Simulation summary

1. Ti$_{3}$Rb$_{2}$O$_{7}$ in #12: r2SCAN net magnetic moment 0.00 μB/formula unit